DFT results

wurtz-stannite Ag₂CdSnS₄, conduction electrons by r²SCAN + spin-orbit coupling (remark: The undoped crystal's own electrons and holes change the coefficient by 10 μV/K or more up to 10¹⁸ per cm³ at 900 K, and the second set's often at heavier doping and lower temperature too. Those values hang on the gap, and on giving electrons and holes the same relaxation time. r2SCAN usually makes a gap too narrow. HSE06 gives these bands a gap of 1.41 eV) → Seebeck coefficient at 300 K and a carrier concentration of 1e+18 cm⁻³ -249 uV/K, Seebeck coefficient at 300 K and a carrier concentration of 1e+19 cm⁻³ -93 uV/K, Seebeck coefficient at 300 K and a carrier concentration of 1e+20 cm⁻³ -27 uV/K
Li₂HgSiSe₄ (#121) by PBEsol → V/N 23.5 Å^3/atom
NaPd₅As₂ (#71) by r2SCAN → hyperbolic spectral bandwidth Δ(ħω) 0.00 eV, average interband ε₂ between 800 and 2500 nm 29
Tl₂AgLuCl₆ (#2) by r²SCAN+rVV10 → mean atoms-in-molecules (AIM) charge on Tl 0.79 e, mean atoms-in-molecules (AIM) charge on Ag 0.65 e, mean atoms-in-molecules (AIM) charge on Lu 2.12 e, mean atoms-in-molecules (AIM) charge on Cl -0.73 e
ordered CaZnS₁.₅Se₀.₅ (#6) by AM05 → theoretical energy band gap 1.59 eV
ordered Mg₀.₇₅Zn₀.₂₅Te (#215) by r²SCAN+rVV10 → energy above the convex hull 15 meV atom⁻¹, E_coh 3.03 eV atom⁻¹, density ρ 4.20 g/cm3, formation energy with SOC -0.881 eV atom⁻¹
EuGdSe₂ (#166) by r²SCAN+rVV10 → Eu magnetic moment -6.81 Bohr magnetons, Gd magnetic moment 7.05 Bohr magnetons
PtN₂ (#205), S_{N}, in equilibrium with the phases into which the crystal would decompose by r²SCAN with HSE06 band edges (remark: further charges may be stable) → formation energy (charge +1, Fermi level at VBM) 0.92 eV, formation energy (charge 0, Fermi level at VBM) 3.25 eV
double perovskite Sr₂NiUO₆(010) surface by r²SCAN+U+rVV10 (remark: about 1.9 eV less on a face of like energy) → surface electron affinity (semilocal DFT) 4.31 eV, surface IE (semilocal DFT) 5.97 eV
Ca₃Ag₄Bi₄ (#71) by r²SCAN+rVV10 → CIE 1976 lightness 75, CIE a* 0.00, b* -4, CIE 1976 a,b chroma 4
Be5Au on 3C-SiC(110) by r²SCAN with HSE06 band edges (remark: this method failed its lab check) → electron barrier height 0.58 eV, hole barrier height 1.64 eV
ordered Rb₁.₅K₀.₅Se (#115), on the lattice of Rb3KS2 by PBEsol → theoretical minimum vertical band gap 2.052 eV